Simulation summary

r2SCAN + spin-orbit coupling run on ZnVSi2O6 (space group C2/c) finished: orbital moments (spins along b, V) = -0.025 μB
r2SCAN + spin-orbit coupling run on RhPd14Ag (space group Amm2) finished: orbital moments (spins along b, Ag) = 0.004 μB, orbital moments (spins along c, Ag) = 0.004 μB
r2SCAN + spin-orbit coupling run on MnRuRhSb (space group F-43m) finished: orbital moments (spins along a, Mn) = 0.018 μB, orbital moments (spins along a, Ru) = -0.014 μB, orbital moments (spins along a, Rh) = 0.017 μB
r2SCAN + spin-orbit coupling run on AgMn(PO4)2 (space group C2/m) finished: orbital moments (spins along [1 0 0.46], Ag) = 0.013 μB, orbital moments (spins along [1 0 0.46], Mn) = -0.017 μB, orbital moments (spins along [−0.30 0 1], Ag) = 0.110 μB, orbital moments (spins along [−0.30 0 1], Mn) = -0.018 μB
r2SCAN + spin-orbit coupling run on CuMnTiS4 (space group Imma) finished: orbital moments (spins along b, Cu) = 0.007 μB, orbital moments (spins along b, Ti) = -0.004 μB, orbital moments (spins along a, Cu) = 0.011 μB, orbital moments (spins along a, Ti) = -0.005 μB
r2SCAN + spin-orbit coupling run on MnCoNiSi (space group F-43m) finished: orbital moments (spins along a, Mn) = 0.007 μB, orbital moments (spins along a, Co) = 0.035 μB, orbital moments (spins along a, Ni) = 0.027 μB
r2SCAN + spin-orbit coupling run on Heusler Co2HfSn finished: orbital moments (spins along a, Co) = 0.052 μB, orbital moments (spins along a, Hf) = -0.008 μB
r2SCAN + spin-orbit coupling run on BaMnF6 (space group R-3) finished: orbital moments (spins along c, Mn) = -0.018 μB
r2SCAN + spin-orbit coupling run on VNi2Ru (space group P4/mmm) finished: orbital moments (spins along c, V) = -0.007 μB, orbital moments (spins along c, Ni) = 0.025 μB, orbital moments (spins along a, V) = -0.004 μB, orbital moments (spins along a, Ni) = 0.021 μB
r2SCAN + spin-orbit coupling run on CuPd3O6 (space group P1) finished: orbital moments (spins along [1 0.80 −0.73], Cu) = 0.020 μB, orbital moments (spins along [0.34 0.01 1], Cu) = 0.026 μB
r2SCAN + spin-orbit coupling run on Sc3Co2Pt (space group P4/mmm) finished: orbital moments (spins along c, Co) = 0.040 μB, orbital moments (spins along c, Pt) = 0.001 μB, orbital moments (spins along a, Co) = 0.043 μB, orbital moments (spins along a, Pt) = 0.021 μB
r2SCAN + spin-orbit coupling run on SrFe4Al8 (space group I4/mmm) finished: orbital moments (spins along a, Sr) = -0.001 μB
r2SCAN + spin-orbit coupling run on Zr2CoCu (space group Fm-3m) finished: orbital moments (spins along a, Zr) = -0.009 μB, orbital moments (spins along a, Co) = 0.058 μB, orbital moments (spins along a, Cu) = 0.006 μB
r2SCAN + spin-orbit coupling run on CaFe2SiC (space group Cmcm) finished: orbital moments (spins along b, Fe) = 0.055 μB
r2SCAN + spin-orbit coupling run on Fe3Co2Rh2 (space group R-3m) finished: orbital moments (spins along c, Co) = 0.066 μB, orbital moments (spins along a, Co) = 0.070 μB
r2SCAN + spin-orbit coupling run on La21Mn8C12Bi7 (space group Fm-3m) finished: orbital moments (spins along [1 −1 −1], C) = -0.003 μB, orbital moments (spins along [110], C) = -0.002 μB
r2SCAN + spin-orbit coupling run on VFeNiRh (space group Pmmm) finished: orbital moments (spins along a, V) = -0.010 μB, orbital moments (spins along a, Ni) = 0.020 μB, orbital moments (spins along b, V) = -0.017 μB
r2SCAN + spin-orbit coupling run on LaCoNiP2 (space group I-4m2) finished: orbital moments (spins along c, Co) = 0.045 μB, orbital moments (spins along c, Ni) = 0.021 μB, orbital moments (spins along a, Co) = 0.038 μB, orbital moments (spins along a, Ni) = 0.010 μB
r2SCAN + spin-orbit coupling run on La2CoIn (space group P4/mmm) finished: orbital moments (spins along c, Co) = 0.068 μB, orbital moments (spins along a, Co) = 0.071 μB, orbital moments (spins along a, In) = -0.002 μB
r2SCAN + spin-orbit coupling run on BaLaCuRuO6 (space group I-4) finished: orbital moments (spins along c, Cu) = 0.079 μB, orbital moments (spins along c, Ru) = -0.020 μB, orbital moments (spins along a, Cu) = 0.024 μB, orbital moments (spins along a, Ru) = -0.016 μB
r2SCAN + spin-orbit coupling run on Ba2MnPtO6 (space group P-3m1) finished: orbital moments (spins along a, Mn) = -0.026 μB
r2SCAN + spin-orbit coupling run on TiMnFeGe (space group F-43m) finished: orbital moments (spins along a, Ti) = -0.015 μB, orbital moments (spins along a, Mn) = 0.014 μB, orbital moments (spins along a, Fe) = 0.048 μB
r2SCAN + spin-orbit coupling run on VFe6Ge (space group P4/mmm) finished: orbital moments (spins along c, V) = -0.023 μB, orbital moments (spins along a, V) = -0.026 μB
r2SCAN + spin-orbit coupling run on Rb2VI4Br2 (space group C2/m) finished: orbital moments (spins along b, V) = -0.040 μB, orbital moments (spins along b, I) = 0.010 μB, orbital moments (spins along b, Br) = 0.004 μB, orbital moments (spins along [0.29 0 1], V) = -0.038 μB, orbital moments (spins along [0.29 0 1], I) = 0.009 μB, orbital moments (spins along [0.29 0 1], Br) = 0.004 μB